Calculated properties

According to HSE06, SrAcAlSnO6 (R3) has a magnetic moment of 0.00 μB per formula unit.

According to r²SCAN, WPt3 (P63/mmc) has a net magnetic moment of 0.00 μB/formula unit.

According to BEEF-vdW, Hg2MnTcF12 (C2/m) (remark: doubtful; another spin order may be lower) has a total spin moment of 3.01 μB per formula unit.

At the r²SCAN level, KNiSb (Cmcm) shows a net moment per formula unit of 0.00 μB.

At the r²SCAN level, Lu3Pd2CuAl3 (P-62m) shows a magnetic moment of 0.00 μB/formula unit.

According to r²SCAN, ScMnPd2 (P42/mmc) has a net magnetic moment of 0.00 μB/formula unit.

At the r2SCAN+rVV10 level, potassium calcium iodide (KCaI3) (Cmcm) shows a magnetic moment of 0.00 μB per formula unit.

According to PBEsol, PdFe (R-3m) has a total magnetic moment of 3.20 μB per formula unit.

According to WC, CdCoOS (P4/nmm) (remark: another spin order may be lower) has a magnetic moment per formula unit of 0.79 μB.

According to rVV10, WMo2VSe8 (P3m1) (remark: another spin order may be lower) has a net magnetic moment of 0.94 μB per formula unit.

At the r²SCAN level, Na2CaPuO4 (P2/m) shows a net magnetic moment of 0.00 μB per formula unit.

According to r²SCAN, Tb3Pd3Ga8 (Immm) (remark: 4f moments left out) has a total magnetic moment of 0.00 μB per formula unit.

At the r²SCAN level, K2Cu3GaTe4 (C222) shows a total spin moment of 0.00 μB per formula unit.

According to HSE06, KLiSb2O6 (P-31m) has a total spin moment of 0.00 μB per formula unit.

At the r2SCAN+rVV10 level, Ag8Cu8Zn7HfSn8Se32 (P1) shows a net magnetic moment of 0.00 μB/formula unit.

At the r²SCAN level, Be4SiAs2Se3 (I-4m2) shows a total magnetic moment per formula unit of 0.00 μB.

At the r2SCAN+D3(BJ) level, AuFeFBr3 (P1) shows a total spin moment of 0.00 μB/formula unit.

According to r2SCAN+rVV10, Sr2PH (R-3m) has a magnetic moment per formula unit of 0.00 μB.

According to r²SCAN, TaW2Ge (P42/n) has a magnetic moment of 0.00 μB/formula unit.

According to r²SCAN, CaNi47Cu16 (I4/mmm) has a net magnetic moment of 26.44 μB/formula unit.

At the r2SCAN+rVV10 level, HfVS4 (P2/m) shows a net magnetic moment of 1.00 μB per formula unit.

According to r²SCAN, Zr4WCr (P4/mmm) (remark: another spin order may be lower) has a total spin moment of 2.60 μB per formula unit.

At the r2SCAN+rVV10 level, Bi2Ge2Se5 (P-3m1) shows a total spin moment of 0.00 μB/formula unit.

At the HSE06+D3(BJ) level, V2SnPt2S10 (Cm) (remark: another spin order may be lower) shows a magnetic moment of 2.05 μB/formula unit.

At the r2SCAN+U level, KCr2ThO8 (C2) shows a total spin moment per formula unit of 1.00 μB.

According to r²SCAN, perovskite CaTcO3 has a net magnetic moment of 0.00 μB per formula unit.

According to r²SCAN, AlGeTe3 (P-31m) has a total magnetic moment per formula unit of 0.00 μB.

According to r2SCAN+U, CuFe3Ti4O12 (Im-3) has a total spin moment per formula unit of 0.00 μB.

At the r²SCAN level, La3Co2Zn3 (Cmcm) shows a net magnetic moment of 0.00 μB per formula unit.

At the LDA level, uranium tetraboride (UB4) (P4/mbm) shows a net moment m per formula unit of 0.00 μ_B.

According to MVS, Cu3Au-type MnNi3 has a net magnetic moment of 5.60 μB per formula unit.

At the r²SCAN level, Na2HgSnS4 (I-4) shows a magnetic moment of 0.00 μB/formula unit.